DFT results

| Formula | Space group | Functional | Isochoric heat capacity (50 K) [J/(mol K)] | Isochoric heat capacity (100 K) [J/(mol K)] | Isochoric heat capacity (200 K) [J/(mol K)] | Isochoric heat capacity (298 K) [J/(mol K)] | Isochoric heat capacity (600 K) [J/(mol K)] | Isochoric heat capacity (1000 K) [J/(mol K)] | measured |
|---|---|---|---|---|---|---|---|---|---|
| CdS | No. 59 | r2SCAN+rVV10 | 18.4 | 31.0 | 42.8 | 46.4 | 49.0 | 49.6 | CdS (P63mc): heat capacity 47.6 J/(mol K) (300 K) |
| BaCsPS4 | No. 62 | r2SCAN+rVV10 | 63.0 | 103.6 | 140.0 | 155.4 | 168.7 | 172.2 | - |
| ordered CuGa0.5Al0.5Te2 | No. 121 | r2SCAN+rVV10 | 38.4 | 68.8 | 89.2 | 94.8 | 98.4 | 99.2 | - |
| BiLaNi | No. 216 | r²SCAN | 38.4 | 62.1 | 71.4 | 73.2 | 74.4 | 74.7 | - |